formula & space group & functional & volume of the unit cell [Å³] & number of formula units Z \\
\hline
LiCu2 & #139 & vdW-DF-C09 & 70.33 & 2 \\